Computed values

r²SCAN+rVV10 run on K2PtCl6 (space group I4/m) finished: convex hull distance ΔE_hull = 0.0 meV/atom, cohesive energy per atom = 3.28 eV per atom, calculated density = 3.58 g cm⁻³, SOC-corrected formation energy = -1.526 eV per atom; vs experimental value: K2PtCl6 (Fm-3m): density 3.499 g/cm³, formation enthalpy -1229.3 kJ/mol (298 K)
r2SCAN run on tetragonal Fe3H (space group I4/mmm, tetragonal) finished: compression modulus = 173 GPa
r2SCAN run on RhSi2 (space group Cmce) finished: elastic modulus c44 = 61.4 GPa, elastic modulus c55 = 95.5 GPa, elastic modulus c66 = 94.4 GPa
rMS-RPBEl run on InAu2Sb (space group Pm) finished: density of states within about 0.2 eV of the Fermi energy = 0.397 states/eV per atom, mean carrier speed at the Fermi energy = 9.283 10⁵ m/s
HSE06 run on Ac2HfN2S2 (space group I4/mmm) finished: formation energy = -2.10 eV per atom
HSE06 run on Tl3DyBi2S6 (space group C2/m) (remark: 4f levels left out) finished: calculated energy gap = 1.50 eV
LDA run on tetragonal KGaSiS4 (space group I-4, tetragonal) (remark: without LO-TO splitting) finished: highest phonon wavenumber at q = 0 (without LO–TO splitting) = 516 cm⁻¹
BEEF-vdW run on tetragonal FeIr2Al4 (space group P4/mmm, tetragonal) finished: density of states within about 0.4 eV of the Fermi energy = 0.362 states/eV per atom, relative energy E_rel (reference: I4/mmm ordering) = -19.46 meV/atom
HSE06 run on zinc-blende ZnSe (space group F-43m, cubic), Fe_Zn defect finished: spectral width of the emission at room temperature (e⁻ capture, initial q = +1) = 0.28 eV
optPBE-vdW run on orthorhombic Pd5In (space group Cmmm, orthorhombic), shear strain of +1.2% between the [010] and [100] directions finished: density of states within about 0.2 eV of the Fermi energy = 0.904 states/eV per atom
r2SCAN run on tetragonal VNiRuGa (space group I-4m2, tetragonal) finished: plasma energy = 1.25 eV, rms band velocity at the Fermi level = 1.72 ×10⁵ m/s, resistivity–mean free path product (ρλ) = 63.2 ×10⁻¹⁶ Ω m², lowest Drude plasma frequency = 0.94 eV, maximum plasma energy ħω_p = 1.71 eV, product of bulk resistivity and mean free path (ρ_0λ) along the optimal axis = 33.8 ×10⁻¹⁶ Ω m²
r2SCAN run on monoclinic Ti2O(PO4)2 (space group C2/m, monoclinic), 300 K finished: median MFP of heat-carrying phonons = 18 nm, median group velocity of heat-carrying phonons = 3.7 km/s, median lifetime of heat-carrying phonons = 4.8 ps
r²SCAN+rVV10 run on P-3m1 SrMg2Bi2(0001) on R-3c Al2O3(0001) finished: work per unit area to separate the interface into two free surfaces = 2.12 J/m^2, shortest nearest-neighbour distance across the interface = 2.23 Å, interfacial dipole shift = 0.856 eV
r2SCAN run on tetragonal Ti2Fe5GaB2 (space group P4/mbm, tetragonal) finished: average Bader volume of Ti = 9.2 Å³, average Bader volume of Fe = 11.8 Å³, average Bader volume of Ga = 13.1 Å³, average Bader volume of B = 8.7 Å³
r2SCAN run on cubic Hf4GaO8 (space group F-43m, cubic), under biaxial strain of -1.5% in the (001) plane finished: calculated density = 7.843 g cm⁻³, mean nearest-neighbour distance = 2.131 Å, shortest O–X distance (X in the first shell) = 2.106 Å, maximum distance from O to its first-shell neighbors = 2.329 Å, ε_⊥ (normal to the (001) plane) = 2.050 %
r²SCAN+rVV10 run on RbTlIBr (space group P4/mmm) finished: mean atomic volume = 42.0 Å³/atom
r²SCAN+rVV10 run on tetragonal In2TeS4 (space group I4/m, tetragonal) finished: compression modulus = 27 GPa
r²SCAN+rVV10 run on rhombohedral Cs4RbK3H8 (space group R-3m, rhombohedral) finished: minimum K–H interatomic distance = 2.88 Å, minimum Rb–H interatomic distance = 2.94 Å, minimum Cs–H interatomic distance = 3.07 Å
r2SCAN run on cubic Fe11Co2Pt3 (space group Pm-3m, cubic) finished: calculated density = 10.82 g cm⁻³, signed distance to the hull of all other phases (positive above) = 29 meV/atom, cohesive energy per atom = 5.05 eV per atom, density of states at the Fermi energy = 0.60 per eV per atom
r2SCAN run on tetragonal U3Fe2C5 (space group I4/mmm, tetragonal) finished: R(450 nm) = 44 %, R(550 nm) = 48 %, R(633 nm) = 50 %, R(650 nm) = 51 %
r2SCAN run on CsCl-type YAl finished: Poisson's ratio ν_H in the Hill approximation = 0.253
r2SCAN run on CsCl-type IrGa (remark: without LO-TO splitting) finished: highest phonon wavenumber at q = 0 (without LO–TO splitting) = 176 cm⁻¹
r²SCAN with HSE06 band edges run on K2NiF4-type Ca2SiO4, F_O defect, lattice site 4e (0, 0, 0.16), growth environment where the defect forms most readily (remark: further charges may be stable) finished: ΔH_f (E_F = E_VBM + E_g/2) = 0.17 eV
r²SCAN + SOC run on 2H-MoTe2 (space group P6_3/mmc, hexagonal) (remark: The undoped crystal's own electrons and holes change the coefficient by 10 μV/K or more up to 10¹⁹ per cm³ at 900 K, and the second set's often at heavier doping and lower temperature too. Those values, of which some even have their sign reversed, hang on the gap, and on giving electrons and holes the same relaxation time. r2SCAN usually makes a gap too narrow. HSE06 gives these bands a gap of 1.15 eV) finished: undoped Seebeck coefficient at 600 K = -296 μV K⁻¹, undoped Seebeck coefficient at 900 K = -190 μV K⁻¹